compound, space group, case, theory, E_vac − E_CBM [eV]
rhombohedral Ba2 Co1 La2 O12 Te2 (01-15) surface, No. 148, "outermost layer O (out of TeO₃), subsurface LaO₂, Ba, O, TeO₂ (out of TeO₃), Co, TeO₃, O, Ba, LaO₂, LaO₂, Ba, O, TeO₃ and Co, from the bulk band edges", hybrid DFT (HSE06), 2.03